Calculated properties

DFT-r2SCAN run on orthorhombic NaPt6Zn4In (Cmmm, #65) finished: net magnetic moment μ = 0.00 μ_B/atom
DFT-r2SCAN run on monoclinic Zn(OH)F (Cc, #9) finished: net magnetic moment μ = 0.00 μ_B/atom